Computed values

[r2SCAN shifted to the HSE06 gap+SOC] TlKB2Br8 (R-3, no. 148): onset of direct absorption at 1 per μm = 4.92 eV, calculated onset above band gap = 0.06 eV, onset of direct absorption at 10 per μm = 5.08 eV, direct absorption at 589 nm = 0.00 per μm, efficiency of an ideal solar cell 0.5 μm thick by direct absorption = 0.0 %
[r2SCAN+rVV10 shifted to the HSE06 gap] C16H17ClN4OS (P-1): onset of direct absorption at 1 per μm = 4.05 eV, calculated onset above band gap = 0.13 eV, onset of direct absorption at 10 per μm = 4.15 eV, direct absorption at 589 nm = 0.00 per μm, efficiency of an ideal solar cell 0.5 μm thick by direct absorption = 0.0 %